{"formula": "K3AmF7", "sg": "Cm", "xc": "r2SCAN", "total magnetic moment per formula unit [μB]": 5.00}
{"formula": "monoclinic VCrS3", "sg": "P2_1/m, #11", "xc": "r2SCAN", "total magnetic moment per formula unit [μB]": 0.00}
{"formula": "KGdF4", "sg": "P4/mmm", "xc": "r2SCAN", "total magnetic moment per formula unit [μB]": 7.00}
{"formula": "trigonal BiNaTeO6", "sg": "P312, #149", "xc": "r2SCAN", "total magnetic moment per formula unit [μB]": 0.00}
{"formula": "monoclinic Sb3AsO6", "sg": "P2_1, #4", "xc": "r²SCAN+rVV10", "total magnetic moment per formula unit [μB]": 0.00}
{"formula": "tetragonal NpCeS4", "sg": "P4/mmm, #123", "xc": "r2SCAN", "total magnetic moment per formula unit [μB]": 0.00}
{"formula": "La3Al2Si2", "sg": "C2/m", "xc": "r2SCAN", "total magnetic moment per formula unit [μB]": 0.00}
{"formula": "ferruccite (NaBF4)", "sg": "Cmcm", "xc": "PBE", "total magnetic moment per formula unit [μB]": 0.00}
{"formula": "La3GaN", "sg": "Imma", "xc": "r2SCAN", "total magnetic moment per formula unit [μB]": 0.00}
{"formula": "VCu2Al", "sg": "Fm-3m", "xc": "r²SCAN+SOC", "remark": "another spin order may be lower", "total magnetic moment per formula unit [μB]": 1.70}
{"formula": "tetragonal FeBiSr2O6", "sg": "I4/m, #87", "xc": "r²SCAN+U", "total magnetic moment per formula unit [μB]": 0.00}
{"formula": "tetragonal MoTa2", "sg": "I4/mmm, #139", "xc": "r2SCAN", "total magnetic moment per formula unit [μB]": 0.00}
{"formula": "tetragonal AlCdCuBaSe4", "sg": "I-4, #82", "xc": "r²SCAN+rVV10", "total magnetic moment per formula unit [μB]": 0.00}
{"formula": "CaSiAs2", "sg": "I-42d", "xc": "r2SCAN", "total magnetic moment per formula unit [μB]": 0.00}
{"formula": "Zn12TlSn12As6P17", "sg": "P1", "xc": "r²SCANh", "total magnetic moment per formula unit [μB]": 0.00}
{"formula": "tetragonal Hf2GeSiO8", "sg": "I-4m2, #119", "xc": "r2SCAN", "total magnetic moment per formula unit [μB]": 0.00}
{"formula": "tetragonal CdNa2GeS4", "sg": "I-4, #82", "xc": "r²SCAN+rVV10", "total magnetic moment per formula unit [μB]": 0.00}
{"formula": "Ir2Pt2Ni3", "sg": "C2/m", "xc": "HSE06", "total magnetic moment per formula unit [μB]": 4.66}
{"formula": "tetragonal ReCoSr2O6", "sg": "I4/m, #87", "xc": "r2SCAN", "total magnetic moment per formula unit [μB]": 0.00}
{"formula": "TlGeSbO6", "sg": "P312", "xc": "r²SCAN+rVV10", "total magnetic moment per formula unit [μB]": 0.00}
{"formula": "L12 ZnPt3", "xc": "r2SCAN", "total magnetic moment per formula unit [μB]": 0.00}
{"formula": "orthorhombic In4La", "sg": "Imma, #74", "xc": "r2SCAN", "total magnetic moment per formula unit [μB]": 0.00}
{"formula": "Rb2AgCrCl6", "sg": "P-3m1", "xc": "r2SCAN", "total magnetic moment per formula unit [μB]": 0.00}
{"formula": "orthorhombic SnNi5Si4", "sg": "Cmc2_1, #36", "xc": "r2SCAN", "total magnetic moment per formula unit [μB]": 0.00}
{"formula": "1T-MnTe2", "xc": "r²SCAN-L", "total magnetic moment per formula unit [μB]": 3.08}
{"formula": "rhombohedral ZrHf3", "sg": "R3m, #160", "xc": "r2SCAN", "total magnetic moment per formula unit [μB]": 0.00}
{"formula": "tetragonal ZnAuNi2", "sg": "P4/mmm, #123", "xc": "r2SCAN", "total magnetic moment per formula unit [μB]": 0.73}
{"formula": "trigonal Sc2Zn2S5", "sg": "P-3m1, #164", "xc": "r²SCAN+rVV10", "total magnetic moment per formula unit [μB]": 0.00}
{"formula": "hexagonal Sn3CuTi5", "sg": "P6_3/mcm, #193", "xc": "r²SCAN+rVV10", "total magnetic moment per formula unit [μB]": 2.32}
{"formula": "Cs3CuGeTe4", "sg": "P212121", "xc": "r2SCAN", "total magnetic moment per formula unit [μB]": 0.00}
{"formula": "Ba6Pd2Zn", "sg": "P-31m", "xc": "r2SCAN", "total magnetic moment per formula unit [μB]": 0.1}